{"compound": "Rb₄CdU₃O₁₂", "space_group": "Im3̄m", "method": "DFT-HSE06", "calculated band gap in the presence of spin-orbit coupling [eV]": 3.22}